Calculated properties

| Crystal | Space group | Method | net spin moment [μB per atom] | lab value |
|---|---|---|---|---|
| aluminum niobium vanadium oxide (AlNbVO6) | P42nm | r2SCAN+U | 0.0 | - |
| SrMg4Ga2 intermetallic | Cmmm | r2SCAN meta-GGA | 0.0 | - |
| Ti3Pd2CdO | Fd-3m | r2SCAN meta-GGA | 0.0 | - |
| FeScGaAlN4 | Pc | r2SCAN meta-GGA | 0.0 | - |
| C18H30N8NiO10 | P-1 | r2SCAN+rVV10 | 0.0 | - |
| potassium actinium protactinium telluride (K2AcPaTe4) | P2/m | r2SCAN+rVV10 | 0.2 | - |
| Sc2BC2 | I4/mmm | r2SCAN+rVV10 | 0.0 | - |
| Heusler Pd2MnSn | - | SCAN | 1.1 | saturation moment per atom 1.05 μB (ground state) |